DFT results

* Ca2CdSe3 in Immm, #71: LDA energy of formation -1.29 eV per atom